With DFT-PBEsol, we obtain for GaRu3 in Fm-3m, no. 225 (remark: without LO-TO splitting) a highest zone-center phonon frequency of 213 cm⁻¹.
Calculations on V_Ag in AgLa2P2O in C2/m, no. 12 with DFT-HSE06 yield a transition level above valence band (0/-1) of 0.01 eV and a transition level below conduction band (0/-1) of 0.56 eV.
Calculations on CdCu4Sc in F-43m, no. 216 (-1.2% biaxial strain in the (110) plane) with PET-MAD-S 1.6 (machine-learned potential) yield an energy relative to the unstrained cell of 2.827 meV/atom and a mean in-plane stress, positive in tension of -2.676 GPa.
Calculations on Hf3NiPd3As4 in Pm with DFT-r2SCAN yield an elastic constant (C11) of 186 GPa, an elastic constant (C12) of 106 GPa, an elastic constant (C13) of 94.6 GPa, an elastic constant (C22) of 203 GPa, an elastic constant (C23) of 111 GPa and an elastic constant (C33) of 249 GPa.
With r2SCAN+U+rVV10, we obtain for MoBr3 in P63/mcm, no. 193 (at 600 K) a median free path (heat carriers) of 6.9 nm, a median speed (heat carriers) of 2.3 km/s and a median lifetime (heat carriers) of 3.1 ps.
Calculations on electrons as charge carriers in BaTe2F10 in C2/c, no. 15 with r2SCAN + SOC yield a Seebeck coefficient at 600 K (doping 1e+18 per cm³) of -683 μV/K, a Seebeck coefficient at 600 K (doping 1e+19 per cm³) of -485 μV/K, a Seebeck coefficient at 600 K (doping 1e+20 per cm³) of -289 μV/K and a Seebeck coefficient at 600 K (doping 1e+21 per cm³) of -104 μV/K.
Calculations on SnRuZrMg in F-43m, no. 216 with DFT-r2SCAN yield an energy above hull of 111 meV/atom, a cohesive energy of 4.65 eV/atom, a density of 7.82 g/cm³ and a formation energy with spin-orbit coupling of -0.409 eV/atom.
Calculations on In3CaTl3I8 in R-3m, no. 166 with r2SCAN+rVV10 yield an energy above hull of 49 meV/atom, a cohesive energy of 2.75 eV/atom, a density of 5.12 g/cm³ and a formation energy with spin-orbit coupling of -0.780 eV/atom.
With r2SCAN + SOC, we obtain for electrons as charge carriers in rhombohedral GaF3 a Seebeck coefficient at 600 K (doping 1e+18 per cm³) of -496 μV/K, a Seebeck coefficient at 600 K (doping 1e+19 per cm³) of -301 μV/K and a Seebeck coefficient at 600 K (doping 1e+20 per cm³) of -126 μV/K.
Calculations on Ca2TeO in P4/mmm, no. 123 with PBEsol0 yield a calculated band gap of 3.1 eV.
With MACE-MPA-0 (machine-learned potential), we obtain for Ba2PtCuSb2 in P-6m2 (-1.5% biaxial strain in the (0001) plane) an energy relative to the unstrained cell of 6.028 meV/atom and a mean in-plane stress, positive in tension of -2.219 GPa.
Calculations on holes in the valence band of antiperovskite Cu3PdN with r2SCAN + SOC (remark: The undoped crystal's own electrons and holes change the coefficient by 10 μV/K or more up to 10²⁰ per cm³ at 300 K, up to 10²¹ at 600 K and up to 10²¹ at 900 K, and the second set's often at heavier doping and lower temperature too. Those values, of which some even have their sign reversed, hang on the overlap, and on giving electrons and holes the same relaxation time. r2SCAN can close a real gap. HSE06 gives these bands no gap) yield a highest power factor over relaxation time (300 K) of 7.9 ×10¹⁰ W/(m K² s), a highest power factor over relaxation time (600 K) of 12 ×10¹⁰ W/(m K² s) and a highest power factor over relaxation time (900 K) of 10 ×10¹⁰ W/(m K² s).
With DFT-HSE06, we obtain for anti-bixbyite Mg3N2(110) (Mg2N termination above Mg2N2, from the bulk band edges) a surface ionization energy of 4.9 eV.
Calculations on AgThPO in P4/nmm, no. 129 (at 300 K) with DFT-r2SCAN (remark: These force constants put the top of the spectrum at 499 cm⁻¹, where frozen waves give 563, so the fit is doubtful) yield a cubic forces at classical thermal displacements percent of harmonic of 15, a four phonon percent of heat carrying phonons scattering of 16 and a tunnelling percent of conductivity of 4.
Calculations on Sn substituting for As (site 1 of 2) in In3Ga3P4As2 in P1 (1 in 6) with MACE-MPA-0 (machine-learned potential) yield a substitution energy of 1.3 eV.
Calculations on ScPt2Ag in P4/mmm with DFT-r2SCAN yield a formation energy of -0.9 eV per atom.
Calculations on Cr_Sn in SnTi3 in Pm-3m, no. 221 (1 in 8) with DFT-PBEsol yield a substitution energy of 1.6 eV.
Calculations on cubic ZnAl2O4(100) covered by tetragonal NbAs(001) with r2SCAN+rVV10 yield a shortest distance across of 1.85 Å.
Calculations on GaInTe3 in Cc, no. 9 with r2SCAN and r2SCAN+rVV10 yield a static dielectric constant of 13.
With HSE06 + SOC, we obtain for holes in the valence band of Sc5YN6 in C2/m, no. 12 a Seebeck coefficient at 300 K (doping 1e+18 per cm³) of 481 μV/K, a Seebeck coefficient at 300 K (doping 1e+19 per cm³) of 289 μV/K, a Seebeck coefficient at 300 K (doping 1e+20 per cm³) of 126 μV/K and a Seebeck coefficient at 300 K (doping 1e+21 per cm³) of 33 μV/K.
With BLYP, we obtain for NiPtCo4Fe4(010) in Amm2, no. 38 (3.6 Å film) a net magnetic moment of 2.0 μB per atom.
Calculations on the 4f7/2 core orbital of gold in fluorite-type Ga2Au with DFT-HSE06 yield a binding energy from the Fermi level of 84.40 eV.
With DFT-r2SCAN, we obtain for MgCa2Ba in P4/mmm, no. 123 a plasma frequency of 2.77 eV, a rms Fermi velocity of 3.83 ×10⁵ m/s, a resistivity times mean free path of 27.8 ×10⁻¹⁶ Ω m², a lowest plasma frequency of 1.37 eV, a highest plasma frequency of 3.26 eV and a resistivity times mean free path along best axis of 20.9 ×10⁻¹⁶ Ω m².
With DFT-PBEsol, we obtain for BeCd3SeTe3 in Pmm2 (remark: doubtful) a mean electronic relative permittivity of 8.488 and a long-wavelength refractive index (mean over directions) of 2.913.